First-principles data

1. TaS₂ in Pa3̄, no. 205: TM near-Fermi-level density of states (DOS, window half-width ≈ 0.4 eV) 0.882 states/eV per atom